Calculated properties

We ran r²SCAN+rVV10 shifted to the HSE06 gap on TlBiBr4 (C2/c) and found that its direct absorption onset at α = 1 μm⁻¹ is 3.74 eV, its calculated absorption onset energy minus bandgap is 0.33 eV, its direct absorption onset at α = 10 μm⁻¹ is 3.94 eV, its direct-transition absorption coefficient α(589 nm) is 0.00 per μm and its theoretical maximum power conversion efficiency of a 0.5 μm thick solar cell from direct absorption is 0.5 %.
We ran r²SCAN+rVV10 shifted to the HSE06 gap on C20H24 (R-3) and found that its direct absorption onset at α = 1 μm⁻¹ is 5.40 eV, its calculated absorption onset energy minus bandgap is 0.02 eV, its direct absorption onset at α = 10 μm⁻¹ is 5.55 eV, its direct-transition absorption coefficient α(589 nm) is 0.00 per μm and its theoretical maximum power conversion efficiency of a 0.5 μm thick solar cell from direct absorption is 0.0 %.
When Sr4Nb2O9 (P63/m) is calculated with r²SCAN shifted to the HSE06 gap, the direct absorption onset at α = 1 μm⁻¹ is 5.55 eV, the calculated absorption onset energy minus bandgap is 0.14 eV, the direct absorption onset at α = 10 μm⁻¹ is 6.06 eV, the direct-transition absorption coefficient α(589 nm) is 0.00 per μm and the theoretical maximum power conversion efficiency of a 0.5 μm thick solar cell from direct absorption is 0.0 %.
We ran r²SCAN shifted to the HSE06 gap on NaTbGeO4 (Pnma) (remark: 4f levels left out) and found that its direct absorption onset at α = 1 μm⁻¹ is 5.72 eV, its calculated absorption onset energy minus bandgap is 0.25 eV, its direct absorption onset at α = 10 μm⁻¹ is 6.52 eV, its direct-transition absorption coefficient α(589 nm) is 0.00 per μm and its theoretical maximum power conversion efficiency of a 0.5 μm thick solar cell from direct absorption is 0.0 %.